{"formula": "Sr6YAl(BO3)6", "sg": "R-3", "case": "v_B defect", "xc": "r²SCAN with HSE06 band edges", "transition level above valence band (-1/-2) [eV]": 3.07, "transition level below conduction band (-1/-2) [eV]": 3.75, "transition level above valence band (-2/-3) [eV]": 3.26, "transition level below conduction band (-2/-3) [eV]": 3.56}
{"formula": "LaHfTiIr2", "sg": "I-4m2", "xc": "r²SCAN", "formation energy [eV per atom]": -0.87}